Calculated properties

Compound  Space group  Method  Remark  Total spin moment [μB per formula unit]
BaIrSiO6  P312  PBEsol  another spin order may be lower  1.30
Sc2Cu2Ga  Immm, orthorhombic  r²SCAN  -  0.61
PtTeS  P63/mmc, hexagonal  r2SCAN+rVV10  -  0.00
Mn23FeO32  P-1, triclinic  r2SCAN+U  -  19.00